LaEu2PdPt2Pb3 (space group Amm2) was studied in r2SCAN meta-GGA, where its energy above hull equals 0.0 meV/atom, its cohesive energy equals 4.45 eV/atom, its states at Fermi level equals 0.87 per eV per atom, its unenhanced Sommerfeld coefficient equals 18.45 mJ/(mol K²), its density equals 11.71 g/cm³ and its formation energy with spin-orbit coupling equals -0.860 eV/atom.
Within r2SCAN meta-GGA, Hf₂IrGa₂ (space group P4/mnc) is found to have an energy above hull of 19 meV/atom, a cohesive energy of 5.88 eV/atom, a states at Fermi level of 0.13 per eV per atom, an unenhanced Sommerfeld coefficient of 1.50 mJ/(mol K²), a density of 13.39 g/cm³ and a formation energy with spin-orbit coupling of -0.781 eV/atom.